Simulation summary

compound, space group, theory, volume per atom [Å³/atom]
tetragonal BaLa5Se8, "I-4, no. 82", DFT-PBEsol, 26.4